Calculations on YNi₃AuB in #191 with DFT (r2SCAN) yield a shortest Ni–B bond length of 2.00 angstrom, a shortest Ni–Au bond length of 2.66 angstrom, a shortest Y–Ni bond length of 2.89 angstrom and a shortest Y–Au bond length of 2.95 angstrom.